MACE-MPA-0 (machine-learned potential) predicts that PbCuSe2 (P4/mmm) has a volume of the conventional unit cell of 94.99 Å³ and a number of formula units Z of 1.